Calculated properties

Formula  Symmetry  Method  Formation energy from the elements [eV/atom]
mercury gallium sulfide (HgGa<sub>2</sub>S<sub>4</sub>)  I-4  HSEsol  -0.68
cesium calcium chloride (CsCaCl<sub>3</sub>)  Cmcm  r²SCAN+rVV10  -2.66